r2SCAN+rVV10 run on cubic caesium silver antimony chloride (Cs2AgSbCl6) finished: vibrational contribution to the entropy at 50 K = 106 J/(mol K), vibrational contribution to the entropy at 100 K = 227 J/(mol K), vibrational contribution to the entropy at 200 K = 381 J/(mol K), vibrational contribution to the entropy at 298 K = 476 J/(mol K), vibrational contribution to the entropy at 600 K = 648 J/(mol K), vibrational contribution to the entropy at 1000 K = 775 J/(mol K)